orthorhombic C5H9N2O8Tb (#20) / r2SCAN+rVV10 / mean N Bader volume: 17.5 Å^3 / mean H Bader volume: 4.6 Å^3 / mean Tb Bader volume: 13.3 Å^3 / mean C Bader volume: 6.5 Å^3 / mean O Bader volume: 15.4 Å^3